With HISS, we obtain for AlCuMg [Imma] a density of states within about 0.2 eV of the Fermi level of 0.180 states/eV per atom.
Calculations on CaO2 [Immm] (-2.25% biaxial strain in the (100) plane, other dimensions held) with GGA-PBEsol yield an energy relative to the unstrained cell of 10.46 meV/atom and a mean in-plane stress, positive in tension of -5.670 GPa.
Calculations on the Pd₂NdGe(211) surface [Pnma] with r2SCAN meta-GGA yield a work function of 3.8 eV.
With r2SCAN+rVV10, we obtain for glassy Si₇₀N₁₉H₁₁ (2.304 g/cm3) (remark: a learned potential made the glass; this method failed its lab check; its conductivities tend to be low) a Allen-Feldman thermal conductivity at 300 K of 0.707 W/(m K) and a thermal diffusivity at 300 K of 0.405 mm²/s.
Calculations on Mn₂LiRb₃Br₈ [P3̄m1] with r2SCAN+U+rVV10 yield a volume of 33 Å³ per atom.
Calculations on BiAu₂Ag₅ [Immm] with r2SCAN meta-GGA yield a nearest neighbours (Ag–Au) of 2.78 Å and a nearest neighbours (Bi–Bi) of 3.02 Å.
With vdW-DF2, we obtain for RuAl2 [I4/mmm] a lowest optical phonon at the zone centre (negative if imaginary) of 225.9 cm⁻¹.
Calculations on Y₃LaSr₃Te₈ [R3̄m] with r2SCAN+rVV10 yield a plasma frequency of 2.92 eV, a rms Fermi velocity of 6.12 ×10⁵ m/s, a resistivity times mean free path of 36.0 ×10⁻¹⁶ Ω m², a lowest plasma frequency of 2.63 eV, a highest plasma frequency of 3.05 eV and a resistivity times mean free path along best axis of 34.0 ×10⁻¹⁶ Ω m².
With r2SCAN meta-GGA, we obtain for CaMgAg [Pnma] a states at the Fermi level per eV per atom of its element (Ca 3d) of 0.53 and a states at the Fermi level per eV per atom of its element (Ag 4d) of 0.025.
Calculations on Li4PbCu3F12 [Im-3] with HSE06 hybrid DFT yield a sizes of the largest moments within atomic spheres (Cu) of 0.81 μB.
Calculations on Hg3O2Cl2 [P21/c] with HSE06 + spin-orbit coupling yield a undoped carriers of each sign (900 K) of 3.5e+16 per cm³.
Calculations on Al₂Si₇C₇N₂ [Pmn2₁] with r2SCAN meta-GGA yield an energy of formation of -0.6 eV per atom.
Calculations on free holes in In₂CdGeAs₄ [I4̄2m] with HSE06 + spin-orbit coupling yield a highest power factor over relaxation time (300 K) of 6.8 ×10¹⁰ W/(m K² s), a highest power factor over relaxation time (600 K) of 25 ×10¹⁰ W/(m K² s) and a highest power factor over relaxation time (900 K) of 48 ×10¹⁰ W/(m K² s).
Calculations on B-Ta₂O₅ with HSE06+BSE yield a binding energy of the lowest direct exciton of 0.495 eV, an energy of the lowest bright exciton of 4.411 eV and a refractive index at 589 nm with excitons of 2.408. When Ta2O5 (phase not stated) is measured, the refractive index is 2.28 (at 400 nm).
Calculations on KCd2Bi2 [P4/nmm] with r2SCAN+rVV10 yield a density of 7.07 g/cm³, an energy above competing phases of 6 meV/atom, a cohesive energy of 1.99 eV/atom and a states at Fermi level of 0.16 per eV per atom.
With GGA-PBEsol, we obtain for Pd₃Zn [I4/mmm] (remark: without LO-TO splitting) a top optical phonon of 225 cm⁻¹.